Simulation summary

| Crystal | Space group | System | Functional | Result |
|---|---|---|---|---|
| Hg5Sm3 | #63 | - | PET-OMat, harmonic, on a structure that the potential relaxed and DFT didn't | ratio of the lowest phonon gap's upper edge to its lower (1 if there is no gap) by a learned potential 1; zero-point energy by a learned potential 12.7 meV per atom; vibrational entropy at 298 K by a learned potential 439.2 J/(mol K) |
| Tl2Hg2Ba | #139 | element: Ba | PET-MAD, harmonic (on a structure that the potential relaxed and DFT didn't) | ratio of the lowest phonon gap's upper edge to its lower (1 if there is no gap) by a learned potential 1.18; zero-point energy by a learned potential 10.2 meV per atom; vibrational entropy at 298 K by a learned potential 309.5 J/(mol K); harmonic heat capacity at 298 K by a learned potential 124.0 J/(mol K); mean frequency of Ba's vibrations by a learned potential 55 cm⁻¹; root-mean-square displacement of Ba along one axis at 298 K by a learned potential 0.165 Å |
| Ti3Ta2Tc3 | P4mm | - | PET-MAD, harmonic (on a structure that the potential relaxed and DFT didn't) | ratio of the lowest phonon gap's upper edge to its lower (1 if there is no gap) by a learned potential 1; zero-point energy by a learned potential 33.4 meV per atom; vibrational entropy at 298 K by a learned potential 248.8 J/(mol K); harmonic heat capacity at 298 K by a learned potential 186.4 J/(mol K) |
| NaRb2P | #194 | - | a learned potential, harmonic, on a structure that the potential relaxed and DFT didn't | ratio of the lowest phonon gap's upper edge to its lower (1 if there is no gap) by a learned potential 1.13; zero-point energy by a learned potential 20.1 meV per atom; vibrational entropy at 298 K by a learned potential 178.8 J/(mol K) |
| K3ScBr6 | R-3 | - | a learned potential, harmonic, on a structure that the potential relaxed and DFT didn't | ratio of the lowest phonon gap's upper edge to its lower (1 if there is no gap) by a learned potential 1.13; zero-point energy by a learned potential 19.9 meV per atom; vibrational entropy at 298 K by a learned potential 471 J/(mol K) |
| Rh2BH | #194 | - | a learned potential, harmonic, on a structure that the potential relaxed and DFT didn't | ratio of the lowest phonon gap's upper edge to its lower (1 if there is no gap) by a learned potential 1.42; zero-point energy by a learned potential 65.8 meV per atom; vibrational entropy at 298 K by a learned potential 81.6 J/(mol K) |
| In2MgNa | #129 | - | PET-MAD, harmonic (on a structure that the potential relaxed and DFT didn't) | ratio of the lowest phonon gap's upper edge to its lower (1 if there is no gap) by a learned potential 1; zero-point energy by a learned potential 21.5 meV per atom; vibrational entropy at 298 K by a learned potential 173.2 J/(mol K); harmonic heat capacity at 298 K by a learned potential 96.8 J/(mol K) |
| La3HgN | Imma | - | PET-MAD, harmonic (on a structure that the potential relaxed and DFT didn't) | ratio of the lowest phonon gap's upper edge to its lower (1 if there is no gap) by a learned potential 1.26; zero-point energy by a learned potential 21.5 meV per atom; vibrational entropy at 298 K by a learned potential 232.0 J/(mol K); harmonic heat capacity at 298 K by a learned potential 120.0 J/(mol K) |